First-principles data

Calculations on Sn4P3 (R-3m) with r2SCAN meta-GGA yield an electronic heat capacity of 1.4 J/(mol K).
Calculations on Ba4Al5 (P63/mmc) with r2SCAN meta-GGA yield an electronic heat capacity of 2.7 J/(mol K).
With r2SCAN meta-GGA, we obtain for La5Sn3 (P63/mcm) an electronic heat capacity of 4.0 J/(mol K).
Calculations on D019 Fe3Sn (P63/mmc) with r2SCAN meta-GGA yield an electronic heat capacity of 1.6 J/(mol K).
Calculations on Cu6Sn5 (C2/c) with r2SCAN meta-GGA yield an electronic heat capacity of 2 J/(mol K).